First-principles data

| Crystal | Symmetry | Method | Remark | Result | lab value |
|---|---|---|---|---|---|
| Bi2PbO4 | C2/m, No. 12 | r2SCAN+rVV10 | - | convex hull distance ΔE_hull 56 meV/atom; cohesive energy 4.07 eV/atom; mass per unit volume 9.20 g/cm³; ΔHf (incl. SOC) -1.117 eV/atom | - |
| InAgNa2I6 | R3, No. 146 | r2SCAN+rVV10 | - | convex hull distance ΔE_hull 33 meV/atom; cohesive energy 2.54 eV/atom; mass per unit volume 4.71 g/cm³; ΔHf (incl. SOC) -0.844 eV/atom | - |
| CuCa2O2F2 | I4/mmm, No. 139 | r2SCAN+U | - | convex hull distance ΔE_hull 13 meV/atom; mass per unit volume 4.08 g/cm³ | - |
| copper germanium selenide (Cu2GeSe3) | Cmc2_1, No. 36 | r²SCAN | - | convex hull distance ΔE_hull 23 meV/atom; cohesive energy 3.49 eV/atom; mass per unit volume 5.60 g/cm³ | Cu2GeSe3 (Imm2): density = 5.57 g/cm³ |
| RbK3Se2O6 | P-3, No. 147 | r²SCAN | - | convex hull distance ΔE_hull 11 meV/atom; cohesive energy 3.71 eV/atom; mass per unit volume 3.17 g/cm³ | - |
| NbS2ICl | P-1, No. 2 | r2SCAN+rVV10 | - | convex hull distance ΔE_hull 6 meV/atom; cohesive energy 4.16 eV/atom; mass per unit volume 4.21 g/cm³; ΔHf (incl. SOC) -1.021 eV/atom | - |
| Al6(BO3)5F3 | P63/m | r²SCAN | - | convex hull distance ΔE_hull 0.0 meV/atom; cohesive energy 6.49 eV/atom; mass per unit volume 3.29 g/cm³ | density = 3.29 g/cm³ (jeremejevite, specific gravity) |
| Al2ZnSe2S2 | C2, No. 5 | r²SCAN | - | convex hull distance ΔE_hull 9 meV/atom; cohesive energy 3.89 eV/atom; mass per unit volume 3.59 g/cm³ | - |
| C14H10O4Sn | P-1 | r2SCAN+rVV10 | - | convex hull distance ΔE_hull 261 meV/atom; cohesive energy 5.27 eV/atom; mass per unit volume 1.96 g/cm³; ΔHf (incl. SOC) -0.228 eV/atom | - |
| NpIn2Br6 | P2_1/c, No. 14 | r2SCAN+rVV10 | - | convex hull distance ΔE_hull 82 meV/atom; cohesive energy 3.38 eV/atom; mass per unit volume 5.14 g/cm³; ΔHf (incl. SOC) -1.252 eV/atom | - |
| MnLi2GeSe4 | Pmn2_1, No. 31 | r²SCAN | - | convex hull distance ΔE_hull 5 meV/atom; cohesive energy 3.47 eV/atom; mass per unit volume 3.95 g/cm³ | - |
| Bi2PaRb | R-3m, No. 166 | r2SCAN+rVV10 | - | convex hull distance ΔE_hull 3 meV/atom; cohesive energy 3.58 eV/atom; mass per unit volume 7.80 g/cm³; ΔHf (incl. SOC) -0.427 eV/atom | - |
| C10H16N10S2Zn | C2/c, No. 15 | r2SCAN+rVV10 | - | convex hull distance ΔE_hull 217 meV/atom; cohesive energy 4.42 eV/atom; mass per unit volume 1.54 g/cm³ | - |
| TlAgCu2F8 | I422 | r²SCAN | - | convex hull distance ΔE_hull 1 meV/atom; cohesive energy 3.44 eV/atom; mass per unit volume 6.41 g/cm³; ΔHf (incl. SOC) -1.776 eV/atom | - |
| strontium orthogermanate (Sr2GeO4) | Fddd, No. 70 | r²SCAN | - | convex hull distance ΔE_hull 22 meV/atom; cohesive energy 5.41 eV/atom; mass per unit volume 4.61 g/cm³ | - |
| HfSm3Na3S8 | R-3m, No. 166 | r²SCAN | 4f levels left out | convex hull distance ΔE_hull 9 meV/atom; mass per unit volume 4.31 g/cm³; ΔHf (incl. SOC) -2.041 eV/atom | - |
| CePrH2Cl4 | P-6m2 | r2SCAN+rVV10 | 4f levels left out | convex hull distance ΔE_hull 0.0 meV/atom; mass per unit volume 4.03 g/cm³; total magnetization excluding the 4f moments of praseodymium 0.00 μB per formula unit | - |
| C12H16CoN2O8 | Imm2, No. 44 | r2SCAN+rVV10 | - | convex hull distance ΔE_hull 151 meV/atom; cohesive energy 4.82 eV/atom; mass per unit volume 1.84 g/cm³ | - |
| RhCdRbCl6 | P312, No. 149 | r2SCAN+rVV10 | - | convex hull distance ΔE_hull 37 meV/atom; cohesive energy 3.16 eV/atom; mass per unit volume 3.28 g/cm³ | - |
| C12H12F4I2N2 | P-1, No. 2 | r2SCAN+rVV10 | - | convex hull distance ΔE_hull 366 meV/atom; cohesive energy 4.52 eV/atom; mass per unit volume 2.33 g/cm³; ΔHf (incl. SOC) -0.250 eV/atom | - |
| ScYO2Se | P2_1/m, No. 11 | r²SCAN | - | convex hull distance ΔE_hull 5 meV/atom; cohesive energy 6.60 eV/atom; mass per unit volume 4.73 g/cm³ | - |
| Tl2SrFe3F12 | C2/m | r2SCAN+U | - | convex hull distance ΔE_hull 17 meV/atom; mass per unit volume 5.30 g/cm³; ΔHf (incl. SOC) -2.727 eV/atom | - |
| SnMnNa2I6 | R3, No. 146 | r2SCAN+U+rVV10 | - | convex hull distance ΔE_hull 46 meV/atom; mass per unit volume 4.48 g/cm³; ΔHf (incl. SOC) -0.937 eV/atom | - |
| Nb2NdCsO7 | Pmc2_1, No. 26 | r²SCAN | 4f levels left out | convex hull distance ΔE_hull 13 meV/atom; mass per unit volume 5.66 g/cm³ | - |